Computed values

## BaZn2O3 (space group No. 71)
BSE on r2SCAN results
linear dichroism of the O K edge: 1.54 Mb
depth of the O K edge's first peak under the conduction band by the Bethe-Salpeter equation: -1.8 eV